DFT results

crystal	space group	functional	result
cubic CuAl	#221	DFT-r2SCAN	conventional cell volume (Z = 1) 25.84 Å³
rhombohedral Y8IrGe3Te4	#166	r2SCAN+rVV10	conventional cell volume (hexagonal axes) 1303 Å³; number of formula units Z 3
trigonal In5AlN3As3	#156	PET-OMAD-S (machine-learned potential)	conventional cell volume 245.1 Å³; number of atoms in the cell 12
AgZnSn	F-43m	SCAN+rVV10	conventional cell volume 248.1 Å³; number of formula units Z 4
CuAlP2Se6	P312	r2SCAN+rVV10	conventional cell volume (Z = 1) 224.3 Å³
monoclinic AsSBr	#11	HSE06+D3	conventional cell volume 157.2 Å³; number of atoms in the cell 6; volume per atom 26.21 Å³
hexagonal Nb2Ni3Al	#194	r2SCAN+rVV10	conventional cell volume 158.3 Å³; number of atoms in the cell 12
monoclinic GeSi3O8	#12	MACE-MPA-0 (machine-learned potential)	conventional cell volume 203.7 Å³; number of atoms in the cell 24
inverse spinel Mn2FeO4	#74	DFT-r2SCAN	conventional cell volume 305.8 Å³; number of formula units Z 4; volume per atom 10.92 Å³
orthorhombic Sr2AlSbO6	#63	DFT-r2SCAN	conventional cell volume (40 atoms) 472.4 Å³
MgCdCa2O4	R3m	SevenNet-l3i5 (machine-learned potential)	conventional cell volume (hexagonal axes) 394.5 Å³; number of formula units Z 3; volume per atom 16.44 Å³
tetragonal silver tantalate	-	DFT-PBEsol	conventional cell volume (Z = 2) 120.2 Å³
monoclinic Au5Cu3Sn8	#10	PET-MAD-S 1.6 (machine-learned potential)	conventional cell volume 340.9 Å³; number of atoms in the cell 16
RbCoRhS3	P21/m	DFT-r2SCAN	conventional cell volume (Z = 2) 257.3 Å³
monoclinic Pt2PdTiSi4	#6	DFT-PBE	conventional cell volume 123.2 Å³; number of formula units Z 1
trigonal HfCr3Al2C2	#156	AM05	conventional cell volume (8 atoms) 96.38 Å³
monoclinic CsRbCoH5	#11	DFT-PBEsol	conventional cell volume 267.0 Å³; number of atoms in the cell 16
h-zirconium ruthenium phosphide	-	rMS-RPBEl	conventional cell volume (9 atoms) 136.7 Å³
trigonal HfZr	#164	DFT-PBE	conventional cell volume 92.23 Å³; number of atoms in the cell 4
orthorhombic La2ScNb	#25	DFT (LDA)	conventional cell volume (4 atoms) 98.13 Å³
alpha-bismuth fluoride	-	DFT-r2SCAN	conventional cell volume (16 atoms) 186.1 Å³
TiSb2	I4/mmm	DFT-PBEsol	conventional cell volume (6 atoms) 124.2 Å³; volume per atom 20.70 Å³
trigonal CuZnO2	#156	DFT-PBEsol	conventional cell volume 46.11 Å³; number of formula units Z 1
Hg4CdSeTe4	R3m	PET-OMat-S+D3(BJ) (machine-learned potential)	conventional cell volume (hexagonal axes) 1019 Å³; number of formula units Z 3; volume per atom 33.96 Å³